Calculated properties

We ran r²SCAN + SOC on electron carriers in Cu₂HgSiSe₂S₂ (space group C2, monoclinic) (remark: The undoped crystal's own electrons and holes change the coefficient by 10 μV/K or more up to 10¹⁸ per cm³ at 600 K and up to 10¹⁹ at 900 K, and the second set's often at heavier doping and lower temperature too. Those values hang on the gap, and on giving electrons and holes the same relaxation time. r2SCAN usually makes a gap too narrow. HSE06 gives these bands a gap of 1.19 eV) and found that its peak thermoelectric power factor per relaxation time at room temperature for a thermopower magnitude of 100 μV/K or more is 1.3 ×10¹⁰ W/(m K² s) and its peak thermoelectric power factor per relaxation time at 600 K for a thermopower magnitude of 100 μV/K or more is 5.3 ×10¹⁰ W/(m K² s). We ran DFT (r2SCAN) on ZrTiAs2 (space group P-6m2) and found that its Zr 4d partial density of states at the Fermi level per eV per Zr atom is 0.57, its Ti 3d partial density of states at the Fermi level per eV per Ti atom is 0.93, its As 4s partial density of states at the Fermi level per eV per As atom is 0.003 and its As 4p partial density of states at the Fermi level per eV per As atom is 0.043. We ran r²SCAN+rVV10 on MgCd2As2 (space group P-3m1) and found that its heat of formation is -0.34 eV per atom. We ran DFT (r2SCAN) on CaMg₅In₆ (space group Immm, orthorhombic) and found that its single-crystal elastic constant C11 is 76.6 GPa, its single-crystal elastic constant C12 is 34.9 GPa, its single-crystal elastic constant C13 is 24.6 GPa, its single-crystal elastic constant C22 is 66.6 GPa, its single-crystal elastic constant C23 is 34.9 GPa and its single-crystal elastic constant C33 is 68.9 GPa. When the Ta₃Nb₃Pt₂(101̄0) surface (space group R32, rhombohedral) (6.3 Å thick layer) is calculated with hybrid DFT (HSE06), the D(E) averaged from about 0.2 eV below to about 0.2 eV above EF is 0.708 states/eV per atom. When La₃Cu₄P₄O₂ (space group I4/mmm, tetragonal) is calculated with DFT (r2SCAN), the unscreened free-carrier plasma energy ħω_p is 2.70 eV, the smallest principal Drude plasma energy ħω_p is 0.99 eV, the lowest bulk plasmon energy is 1.00 eV, the photon-energy span of the clear window above the plasmon is 0.00 eV, the solar energy absorption of an opaque layer is 61 % and the fraction of daylight transmitted by a 10-nm-thick film is 32 %. When CaLaPd5Sn2 (space group P4/mmm) is calculated with DFT (r2SCAN), the L* (CIELAB colour) is 80, the a* value is -8, the b* coordinate in CIELAB colour space is 3 and the CIE 1976 a,b chroma is 8. We ran hybrid DFT (HSE06) on FeSi (space group Pm-3m) (+3% biaxial strain in the (001) plane, other dimensions held) and found that its frequency of the lowest Γ-point optical mode (negative values denote imaginary frequencies) is 272.6 cm⁻¹. When CsPdPuCl₆ (space group P312, trigonal) is calculated with r²SCAN+U, the spin splitting between the valence band edges is 0.43 eV and the absolute difference between majority- and minority-spin CBM energies is 2.65 eV. We ran DFT (r2SCAN) on LaZr (space group Pbcm) and found that its unscreened free-carrier plasma energy ħω_p is 2.84 eV, its smallest principal Drude plasma energy ħω_p is 2.56 eV, its lowest bulk plasmon energy is 10.30 eV, its −ε1/ε2 at 633 nm is 0.33, its solar energy absorption of an opaque layer is 33 % and its fraction of daylight transmitted by a 10-nm-thick film is 18 %. When LaBN (space group Cmcm, orthorhombic) is calculated with DFT (r2SCAN), the density of states at the Fermi level is 0.27 per eV per atom. We ran DFT (r2SCAN) on TaRhIrAl (space group I4̄m2, tetragonal) and found that its asymmetry parameter of the electric field gradient at Ta is 0.00, its Vzz(Rh) is -4.03 ×10²¹ V/m² and its asymmetry parameter of the electric field gradient at Rh is 0.00.